Simulation summary

Within HSE, scheelite-type ZrGeO₄ is found to have a cell volume V (Z = 4) of 249.4 Å³ and a volume per atom of 10.39 Å³.
Within HSEsol, Na2ThS3 [C2/c] is found to have a cell volume V of 561.1 Å³, a number of formula units Z of 4 and a volume per atom of 23.38 Å³.
CrB2 [R-3m] was studied in HSE12s+SOC, where its cell volume V (hexagonal axes) equals 134.9 Å³ and its number of formula units Z equals 6.
Within GGA-PBE, Mg₄H₃F₅ [#44] is found to have a cell volume V (24 atoms) of 263.2 Å³.
MgTl₂ZnF₆ [#225] was studied in GGA-PBEsol, where its cell volume V equals 548.8 Å³ and its number of formula units Z equals 4.
Within r2SCAN+rVV10, BaPbF₆ [#166] is found to have a cell volume V (hexagonal axes) of 372.8 Å³ and a number of atoms in the cell of 24.
Within r²SCAN, ZrAu2Zn6 [C2/m] is found to have a cell volume V of 283.9 Å³, a number of atoms in the cell of 18 and a volume per atom of 15.77 Å³.
Within r²SCAN, ScAg12 [Im-3] is found to have a cell volume V of 470.1 Å³ and a number of formula units Z of 2.
LaYGa₂ [#38] was studied in r²SCAN, where its cell volume V (Z = 2) equals 209.4 Å³.
Ca₂PdCuP₂ [#187] was studied in r²SCAN, where its cell volume V equals 115.1 Å³ and its number of formula units Z equals 1.
Within r²SCAN, MnGa₂Al₆ [#189] is found to have a cell volume V (9 atoms) of 138.4 Å³.
Within r²SCAN, SrInO₂(NO₂) [#2] is found to have a cell volume V of 384.2 Å³ and a number of atoms in the cell of 28.
Hf₂PtH₂ [#139] was studied in r2SCAN+SOC, where its cell volume V equals 125.1 Å³ and its number of atoms in the cell equals 10.
AlBN₂ [#8] was studied in GGA-PBEsol, where its cell volume V (Z = 6) equals 219.4 Å³.
Within r²SCAN, NbAg₂ [#191] is found to have a cell volume V of 51.32 Å³, a number of atoms in the cell of 3 and a volume per atom of 17.11 Å³.
Within GGA-PBE, Sr₂BiNbO₆ [#123] is found to have a cell volume V of 155.9 Å³ and a number of formula units Z of 1.
Within PET-OMAD-S (machine-learned potential), La₄Ni₆Au₂SiGe₇ [#121] is found to have a cell volume V of 692.8 Å³, a number of formula units Z of 2 and a volume per atom of 17.32 Å³.
Within PET-OMAD-S (machine-learned potential), GaAlO₃ [#146] is found to have a cell volume V (hexagonal axes, Z = 12) of 548.6 Å³.
Within r²SCAN, inverse perovskite Sc₃AlC is found to have a cell volume V of 91.27 Å³ and a number of atoms in the cell of 5.
Ge₃Se₂Br₂ [#8] was studied in r2SCAN+rVV10, where its cell volume V equals 359.2 Å³ and its number of formula units Z equals 2.
Within r²SCAN, Na₂S₂O₈ [#2] is found to have a cell volume V of 153.0 Å³, a number of atoms in the cell of 12 and a volume per atom of 12.75 Å³.
Within GGA-PBEsol, Nb₁₀FeCo [#139] is found to have a cell volume V of 389.4 Å³ and a number of atoms in the cell of 24.
SrCaPt₂Al₆ [#38] was studied in r²SCAN, where its cell volume V equals 404.2 Å³ and its number of formula units Z equals 2.
Within GGA-PBEsol, B₄N₂PAs [#160] is found to have a cell volume V (hexagonal axes) of 219.0 Å³, a number of formula units Z of 3 and a volume per atom of 9.125 Å³.
ordered Hg₀.₇₅Zn₀.₂₅Se₀.₅Te₀.₅ [#160] was studied in PET-OMat-S (machine-learned potential), where its cell volume V (hexagonal axes) equals 769.0 Å³ and its number of atoms in the cell equals 24.
NbMo [#65] was studied in GGA-PBEsol, where its cell volume V (4 atoms) equals 65.05 Å³ and its volume per atom equals 16.26 Å³.
NaBaFeH₇ [#31] was studied in r²SCAN, where its cell volume V equals 227.6 Å³ and its number of formula units Z equals 2.
Within GGA-PBEsol, Sr₂CdAs₂ [#36] is found to have a cell volume V of 559.2 Å³, a number of formula units Z of 4 and a volume per atom of 27.96 Å³.
CaTaO₂N [#26] was studied in HSEsol, where its cell volume V equals 239.8 Å³ and its number of formula units Z equals 4.
Within r2SCAN+rVV10, Sn₂(PO₄)F [#14] is found to have a cell volume V (64 atoms) of 965.8 Å³.
Within r2SCAN+SOC, YPd₂CuGa₂ [#164] is found to have a cell volume V of 102.7 Å³, a number of atoms in the cell of 6 and a volume per atom of 17.11 Å³.
Li₂ZnGeS₄ [#121] was studied in r²SCAN, where its cell volume V (Z = 2) equals 315.0 Å³.